Ca3CoScO6 (space group R-3c, rhombohedral) by r2SCAN+U → magnetic moment 0.00 μB/formula unit
MgHfNb2N4 (space group P-3m1, trigonal) by r2SCAN → total spin moment 0.00 μB/formula unit
CaHSI (space group P6_3mc, hexagonal) by r2SCAN+rVV10 → total spin moment per formula unit 0.00 μB
Y5Ag2Sb2 (space group Cmce, orthorhombic) by r2SCAN+rVV10 (remark: the magnetic order is undecided) → magnetic moment 2.13 μB per formula unit
Mn2NiSi6 (space group Cmmm, orthorhombic) by r2SCAN → magnetic moment 0.00 μB per formula unit
Cs7Ga9S16 (space group P2, monoclinic) by r2SCAN+rVV10 → magnetic moment 0.00 μB per formula unit
Pb5MnSb2O11 (space group Cmcm, orthorhombic) by r2SCAN+U → magnetic moment 0.00 μB/formula unit
PtRhF5 (space group P2/c, monoclinic) by r2SCAN → magnetic moment 0.00 μB per formula unit
Li3Ca4IrN4 (space group Cmmm, orthorhombic) by PBEsol → total spin moment 0.00 μB per formula unit
Fe4Pt4AlGa (space group P2/m, monoclinic) by r2SCAN (remark: another spin order may be lower) → magnetic moment per formula unit 12.89 μB
MnCo3 (space group R-3m) by r2SCAN → total magnetic moment 9.16 μB/formula unit
MgCdI4 (space group R-3m, rhombohedral) by vdW-DF3-opt2 → magnetic moment per formula unit 0.00 μB
Cs2AgSbI6 (space group I4/m, tetragonal) by r2SCAN+rVV10 → total magnetic moment 0.00 μB per formula unit
NbMn4Co (space group F-43m) by rev-vdW-DF2 → net magnetic moment 0.11 μB/formula unit
TlHgVCl4 (space group P2_1/m, monoclinic) by r2SCAN+U+rVV10 → total magnetic moment per formula unit 2.00 μB
Ga2O2Se (space group Cmc2_1, orthorhombic) by r2SCAN+D4 → total spin moment 0.00 μB per formula unit
Mg3Cd3Mn2Te8 (space group P2_1/m, monoclinic) by r2SCAN+rVV10 → magnetic moment 0.00 μB/formula unit
Na2O2 (space group Immm, orthorhombic) by r2SCAN+rVV10 → net moment per formula unit 0.00 μB
IrSn (space group P2_1/m, monoclinic) by PBE → total spin moment 0.00 μB/formula unit
V5InC2 (space group Immm) by r2SCAN → total spin moment per formula unit 0.00 μB
HoMnSn2 (space group P2_1/m, monoclinic) by r2SCAN (remark: 4f moments left out) → magnetic moment 0.00 μB per formula unit
VCrIr3Fe3 (space group P-6m2, hexagonal) by LAK (remark: doubtful: the cells may be in different spin or electronic states, so their differences needn't come from the stated change; another spin order may be lower) → total magnetic moment 8.40 μB/formula unit
Al2SiO5 (space group Pnnm) by HSE06 → total magnetic moment 0.00 μB/formula unit
TaSb (space group P-6m2, hexagonal) by r2SCAN → total magnetic moment 0.00 μB per formula unit
Fe2CoNi (space group Pmmm, orthorhombic) by PBEsol → total spin moment 7.05 μB/formula unit
MgZrIr2 (space group P4/mmm, tetragonal) by r2SCAN → magnetic moment per formula unit 0.00 μB
ScP3O9 (space group P-6c2, hexagonal) by r2SCAN0 → total magnetic moment per formula unit 0.00 μB
Eu4CoSn (space group F-43m, cubic) by PBE+U (remark: another spin order may be lower) → total magnetic moment per formula unit 29.18 Bohr magnetons
CaGdTi2O6 (space group Pmn2_1, orthorhombic) by r2SCAN → total magnetic moment per formula unit 6.0 μB
rhombohedral KNbO3 (space group R3m, rhombohedral) by HSE06 → total magnetic moment 0.00 μB per formula unit
Mg3(BO3)(CO3)(OH) (space group Cm, monoclinic) by HSE06 → total magnetic moment 0.00 μB/formula unit
Ag2CuBr6 (space group P2_1/c, monoclinic) by r2SCAN+rVV10 → total magnetic moment per formula unit 0.00 μB